DFT results

Within r2SCAN meta-GGA, tetragonal LaMn2Ge2 (I4/mmm) is found to have an electronic heat capacity of 1.5 J/(mol K).

Within r2SCAN meta-GGA, trigonal Rh3Ge2 (P-3m1) is found to have an energy above the ground-state hull of 0.0 meV/atom, a crystal binding energy relative to isolated atoms of 5.33 eV atom⁻¹, an electronic DOS g(E_F) of 0.27 per eV per atom, an unenhanced Sommerfeld coefficient γ of 3.20 mJ/(mol K²) and a D_calc of 10.06 g/cm3.

tetragonal MgFePt6 (P4/mmm) was studied in r2SCAN meta-GGA, where its energy above the ground-state hull equals 0.0 meV/atom, its crystal binding energy relative to isolated atoms equals 5.53 eV atom⁻¹, its electronic DOS g(E_F) equals 0.75 per eV per atom, its unenhanced Sommerfeld coefficient γ equals 14.08 mJ/(mol K²), its D_calc equals 17.41 g/cm3 and its spin-orbit-corrected formation energy per atom equals -0.446 eV atom⁻¹.

Within r2SCAN, quasi-harmonic to first order, at constant pressure, with the electrons' part, if any, orthorhombic BaNb2O6 (C222_1) is found to have a C_p(300 K) from r2SCAN of 176.4 J/(mol K).